First-principles data

Within r2SCAN, YRu₂Al₁₀ (#63) is found to have an elastic constant C44 of 76.4 GPa, an elastic constant C55 of 72.5 GPa and an elastic constant C66 of 54.9 GPa.
Within r2SCAN, Ca₂AgGaF₈ (#65) is found to have an elastic constant C44 of 13.7 GPa, an elastic constant C55 of 9.5 GPa and an elastic constant C66 of 8.1 GPa.
iridium tetrafluoride (#43) was studied in r2SCAN and HSE06, where its elastic constant C44 equals 19.4 GPa, its elastic constant C55 equals 10.9 GPa and its elastic constant C66 equals 43.0 GPa.
Within r2SCAN+U, NiVO₄ (#12) is found to have an elastic constant C11 of 249 GPa, an elastic constant C12 of 109 GPa, an elastic constant C13 of 97.5 GPa, an elastic constant C22 of 316 GPa, an elastic constant C23 of 92.1 GPa and an elastic constant C33 of 125 GPa.
ZnP₂N₄ (#148) was studied in r2SCAN, where its elastic constant C15 equals 2.2 GPa.
Within r2SCAN, SnSiP₃ (#62) is found to have an elastic constant C11 of 123 GPa, an elastic constant C12 of 27.3 GPa, an elastic constant C13 of 24.4 GPa, an elastic constant C22 of 184 GPa, an elastic constant C23 of 33.6 GPa and an elastic constant C33 of 104 GPa.
Within r2SCAN, YTiGe₃ (#194) is found to have an elastic constant C11 of 190 GPa, an elastic constant C12 of 76.9 GPa, an elastic constant C13 of 55.3 GPa, an elastic constant C33 of 164 GPa and an elastic constant C44 of 53.1 GPa.
phosphorus heptabromide (#62) was studied in r2SCAN+rVV10, where its elastic constant C44 equals 4.8 GPa, its elastic constant C55 equals 4.9 GPa and its elastic constant C66 equals 3.6 GPa.
calcium carbonate-IIIb was studied in r2SCAN, where its elastic constant C45 equals 4.5 GPa, its elastic constant C46 equals -1.1 GPa and its elastic constant C56 equals -3.0 GPa.
ScMoAl (Imma) was studied in r2SCAN, where its elastic constant C11 equals 257 GPa, its elastic constant C12 equals 65.0 GPa, its elastic constant C13 equals 99.6 GPa, its elastic constant C22 equals 209 GPa, its elastic constant C23 equals 93.8 GPa and its elastic constant C33 equals 204 GPa.
Ba₄GaSn (#2) was studied in r2SCAN, where its elastic constant C45 equals 1.3 GPa, its elastic constant C46 equals -0.7 GPa and its elastic constant C56 equals 1.3 GPa.
WP4 (C2/c) was studied in r2SCAN, where its elastic constant C46 equals -6.3 GPa.
Within r2SCAN+rVV10, CH₁₀AlFN₂O₆P₂ (#63) is found to have an elastic constant C44 of 21.6 GPa, an elastic constant C55 of 3.9 GPa and an elastic constant C66 of 7.4 GPa.
Y2PdPt (Pmn21) was studied in r2SCAN, where its elastic constant C11 equals 143 GPa, its elastic constant C12 equals 87.3 GPa, its elastic constant C13 equals 98.2 GPa, its elastic constant C22 equals 119 GPa, its elastic constant C23 equals 70.1 GPa and its elastic constant C33 equals 146 GPa.
Nb₄MoSi₃ (#140) was studied in r2SCAN, where its elastic constant C11 equals 393 GPa, its elastic constant C12 equals 146 GPa, its elastic constant C13 equals 116 GPa, its elastic constant C33 equals 383 GPa, its elastic constant C44 equals 95.0 GPa and its elastic constant C66 equals 138 GPa.
Within r2SCAN+rVV10, C12H19BiN2O4S (Pc) is found to have an elastic constant C44 of 4.5 GPa, an elastic constant C55 of 3.7 GPa, an elastic constant C66 of 1.7 GPa, an elastic constant C15 of 3.7 GPa, an elastic constant C25 of 0.1 GPa and an elastic constant C35 of 0.4 GPa.
Within r2SCAN, La₈CoCu₂ (#12) is found to have an elastic constant C11 of 51.9 GPa, an elastic constant C12 of 24.3 GPa, an elastic constant C13 of 26.7 GPa, an elastic constant C22 of 47.7 GPa, an elastic constant C23 of 27.5 GPa and an elastic constant C33 of 49.9 GPa.
GaAl₇O₁₂ (#148) was studied in r2SCAN, where its elastic constant C11 equals 487 GPa, its elastic constant C12 equals 167 GPa, its elastic constant C13 equals 123 GPa, its elastic constant C33 equals 485 GPa, its elastic constant C44 equals 139 GPa and its elastic constant C14 equals -21.7 GPa.
Within r2SCAN, ScFe6Al6 (Immm) is found to have an elastic constant C44 of 51.8 GPa, an elastic constant C55 of 107 GPa and an elastic constant C66 of 58.8 GPa.
Within r2SCAN, TbRu₄P₁₂ (#204) is found to have an elastic constant C11 of 313 GPa, an elastic constant C12 of 107 GPa and an elastic constant C44 of 110 GPa.
BaSr₂CaSb₂O (#107) was studied in r2SCAN+rVV10 and r2SCAN, where its elastic constant C11 equals 86.8 GPa, its elastic constant C12 equals 22.7 GPa, its elastic constant C13 equals 23.3 GPa, its elastic constant C33 equals 52.2 GPa, its elastic constant C44 equals 21.3 GPa and its elastic constant C66 equals 35.6 GPa.
Within r2SCAN+U, ZnMnSnF₆ (#163) is found to have an elastic constant C11 of 114 GPa, an elastic constant C12 of 70.7 GPa, an elastic constant C13 of 60.1 GPa, an elastic constant C33 of 69.5 GPa, an elastic constant C44 of 29.7 GPa and an elastic constant C15 of 9.2 GPa.
C₄H₁₁AuBIN₂ (#2) was studied in r2SCAN+rVV10, where its elastic constant C24 equals 11.0 GPa, its elastic constant C25 equals -3.0 GPa, its elastic constant C26 equals -5.1 GPa, its elastic constant C34 equals 2.5 GPa, its elastic constant C35 equals -1.8 GPa and its elastic constant C36 equals -3.2 GPa.
Within r2SCAN+U, HoCoO3 (Pnma) is found to have an elastic constant C44 of 99.6 GPa, an elastic constant C55 of 143 GPa and an elastic constant C66 of 135 GPa.